Calculated properties

crystal & symmetry & case & theory & absolute reflectance anisotropy between polarizations at 633 nm [points] \\
\hline
Sc₂AsTe & R3̄m, rhombohedral & wavelength: 633, thickness: 10 & r²SCAN & 6 \\